Simulation summary

[r2SCAN meta-GGA] strontium zirconium titanium oxide (Sr2ZrTiO6) (space group P4/mmm): median energy of the optical transitions = 7.615 eV
[DFT (PBEsol)] scrutinyite-type SnO2: median energy of the optical transitions = 8.175 eV
[HSE06 hybrid DFT] KNiO6I (space group P312), [0001] axis strained uniaxially by +2.4% (remark: doubtful: two programs disagree under PBEsol): median energy of the optical transitions = 6.430 eV
[r2SCAN+D3(BJ)] cadmium mercury oxide (CdHgO2) (space group P2_1/c), (2+2) SL: median energy of the optical transitions = 4.943 eV